Calculated properties

- non-crystalline ZrO2, H_i defect: HSE06 hybrid DFT (remark: this method failed its lab check; a learned potential made the glass) standard deviation of the (+1/-1) charge transition level above the VBM across sites 0.14 eV
- amorphous Al2O3, Sc on Al's site: HSE06 hybrid DFT (remark: this method failed its lab check; a learned potential made the glass; the carrier often lies away from the defect) standard deviation of the (+1/0) charge transition level above the VBM across sites 0.24 eV
- non-crystalline InGaZnO4, Re_In defect: HSE06 hybrid DFT (remark: this method failed its lab check; a learned potential made the glass) standard deviation of the (+3/+2) charge transition level above the VBM across sites 0.23 eV, standard deviation of the (+2/+1) charge transition level above the VBM across sites 0.48 eV